Calculated properties

Within r2SCAN, Ca₂Pd₃Au (space group R-3m) is found to have a DOS within ~0.2 eV of EF of 0.400 states/eV per atom.
Within PBEsol, Ti₆In₂C (space group P4/mmm) is found to have a DOS within ~0.2 eV of EF of 1.146 states/eV per atom, an isotropic shear modulus μ (Hill approximation) of 75.44 GPa, a polycrystalline Young's modulus (Hill) of 190.7 GPa, a stiffness matrix element C11 of 241.0 GPa, a stiffness matrix element C12 of 85.07 GPa and a stiffness matrix element C13 of 96.56 GPa.
Rh₂Pd₂SbAs (space group P4mm) (+2% strain along the [110] axis, no transverse cell relaxation) was studied in MS-B86bl, where its DOS within ~0.2 eV of EF equals 0.162 states/eV per atom.
Within LDA, Cu₂Pt (space group P-3m1) is found to have a DOS within ~0.2 eV of EF of 0.343 states/eV per atom, an average electron speed at the Fermi level of 8.509 10⁵ m/s, an isotropic shear modulus μ (Hill approximation) of 86.20 GPa, a polycrystalline Young's modulus (Hill) of 230.5 GPa, a stiffness matrix element C11 of 411.9 GPa and a stiffness matrix element C12 of 174.8 GPa.
Mn₂Zn₃Al₃ (space group Pmmm) was studied in AM05, where its DOS within ~0.2 eV of EF equals 0.346 states/eV per atom, its spin polarization near EF equals -17.86 % and its largest local magnetic moment (spin contribution) equals 2.656 μ_B.
Within LDA, TiMo₂S₆ (space group Cm) (-1% (100) biaxial strain) is found to have a DOS within ~0.2 eV of EF of 0.365 states/eV per atom.
Mg3La4Sn (space group R-3m) (on the lattice of Mg3Y4Sn) was studied in LDA, where its DOS within ~0.2 eV of EF equals 0.867 states/eV per atom.
HfNbTi₂C₄ (space group P2/m) was studied in optB86b-vdW, where its DOS within ~0.2 eV of EF equals 0.255 states/eV per atom.
Within HSE06, YPb3 (space group Pm-3m) (on the lattice of CaPb3) (remark: doubtful) is found to have a DOS within ~0.2 eV of EF of 0.484 states/eV per atom and an average electron speed at the Fermi level of 6.736 10⁵ m/s.
a (010)-oriented Cu₂InSe₂S surface (space group Cc) (5.9 Å slab) was studied in HSE12s, where its DOS within ~0.2 eV of EF equals 0.502 states/eV per atom.
Within LDA, SnReSe4 (space group P2/m) is found to have a DOS within ~0.2 eV of EF of 0.739 states/eV per atom, a spin polarization near EF of 14.00 % and a largest local magnetic moment (spin contribution) of 0.565 μ_B.
HfIr₅Sn₄ (space group P4/mmm) (cell parameters taken from HfIr₅Al₄) was studied in LAK, where its DOS within ~0.2 eV of EF equals 0.706 states/eV per atom.
Within HSE06, Rb2LaOsO6 (space group Fm-3m) is found to have a DOS within ~0.2 eV of EF of 0.378 states/eV per atom.
Within HSE06, TaWMo2N4 (space group Pmm2) is found to have a DOS within ~0.2 eV of EF of 0.388 states/eV per atom.
Cr3Si-type trimolybdenum silicide (+3% (001) biaxial strain) was studied in r2SCAN, where its DOS within ~0.2 eV of EF equals 0.494 states/eV per atom, its energy relative to the unstrained structure equals 41.44 meV atom⁻¹ and its mean in-plane normal stress in the tension-positive convention equals 14.62 GPa.
Within LDA, MoB3 (space group C2/m) is found to have a DOS within ~0.2 eV of EF of 0.309 states/eV per atom.
HfTaSTe₃ (space group P3m1) was studied in HSEsol, where its DOS within ~0.2 eV of EF equals 0.489 states/eV per atom.
YZnGa (space group P6₃/mmc) was studied in r2SCAN, where its DOS within ~0.2 eV of EF equals 0.386 states/eV per atom.
Within r2SCAN, IrCu₂Al₃ (space group P-3m1) is found to have a DOS within ~0.2 eV of EF of 0.253 states/eV per atom.
Within AM05, LaCu₂Ge₂ (space group I4/mmm) is found to have a DOS within ~0.2 eV of EF of 0.283 states/eV per atom.
Sr₃Ga₂SnSi (space group Imm2) was studied in LDA, where its DOS within ~0.2 eV of EF equals 0.315 states/eV per atom.
Pt₃Ni (space group P4/mmm) was studied in r2SCAN, where its DOS within ~0.2 eV of EF equals 0.806 states/eV per atom, its average electron speed at the Fermi level equals 4.920 10⁵ m/s, its spin polarization near EF equals -27.39 % and its largest local magnetic moment (spin contribution) equals 1.060 μ_B.
HfRh₄In₂Si (space group P4/mmm) (-2% (001) biaxial strain) was studied in PBEsol, where its DOS within ~0.2 eV of EF equals 0.425 states/eV per atom and its mean in-plane normal stress in the tension-positive convention equals -4.191 GPa.
Within LDA, lithium (space group Im-3m) is found to have a DOS within ~0.2 eV of EF of 0.487 states/eV per atom, an average electron speed at the Fermi level of 8.132 10⁵ m/s, an isotropic shear modulus μ (Hill approximation) of 4.25 GPa, a polycrystalline Young's modulus (Hill) of 11.65 GPa, a stiffness matrix element C11 of 15.80 GPa and a stiffness matrix element C12 of 14.57 GPa. Experiment gives Li (Im-3m) a shear modulus of 4.3 GPa (bcc), a Young's modulus of 11.5 GPa (bcc), a C11 of 13.5 GPa (bcc, 298 K) and a C12 of 11.44 GPa (bcc, single crystal, 298 K).
The (010) surface of WAs2 (space group Cmc21) (11.7 Å film) was studied in LDA, where its DOS within ~0.2 eV of EF equals 0.453 states/eV per atom.
C15 NbCr2 (space group Fd-3m) (+1.5% biaxial strain in the (001) plane) was studied in r2SCAN+rVV10, where its DOS within ~0.2 eV of EF equals 0.961 states/eV per atom, its energy relative to the unstrained structure equals 4.074 meV atom⁻¹ and its mean in-plane normal stress in the tension-positive convention equals 3.099 GPa.
CaMgSb (space group I4/mmm) (-3% uniaxial strain parallel to [001]) was studied in HSE06, where its DOS within ~0.2 eV of EF equals 0.175 states/eV per atom.
BaAg4Sb2 (space group R-3m) (on the lattice of SrAg4Sb2) was studied in LDA+U+SOC, where its DOS within ~0.2 eV of EF equals 0.178 states/eV per atom.
CrRh3 (space group Pm-3m) was studied in SCAN, where its DOS within ~0.2 eV of EF equals 0.980 states/eV per atom, its average electron speed at the Fermi level equals 4.818 10⁵ m/s, its spin polarization near EF equals 23.55 % and its largest local magnetic moment (spin contribution) equals 2.847 μ_B.
Within PBEsol, NbCu₂ (space group P6/mmm) (pressure: 12 GPa) is found to have a DOS within ~0.2 eV of EF of 0.299 states/eV per atom and an average electron speed at the Fermi level of 5.457 10⁵ m/s.
In4SnC2Se (space group P-6m2) was studied in LDA, where its DOS within ~0.2 eV of EF equals 0.271 states/eV per atom.
NbCo₂Cu (space group Fm-3m) (+1.5% (001) biaxial strain) was studied in HSE06, where its DOS within ~0.2 eV of EF equals 0.182 states/eV per atom, its average electron speed at the Fermi level equals 3.685 10⁵ m/s, its energy relative to the unstrained structure equals 4.364 meV atom⁻¹ and its mean in-plane normal stress in the tension-positive convention equals 3.776 GPa.